Calculated properties

GFN1-xTB (tight binding) gives Al8P7N (R3m) a volume of the conventional unit cell (hexagonal axes, 48 atoms) of 981.5 Å³.
r2SCAN+rVV10 predicts that GeH4 (I4/mmm) has a unit cell volume of 90.00 Å³, a number of formula units Z of 2 and a volume per atom of 9.000 Å³.
r2SCAN gives Ca2RhIrSn4 (Amm2) a cell volume V (Z = 2) of 355.5 Å³ and a volume per atom of 22.22 Å³.
PBEsol predicts that Ca2ScPd3 (P4/mmm) has a unit cell volume (6 atoms) of 118.2 Å³ and a volume per atom of 19.70 Å³.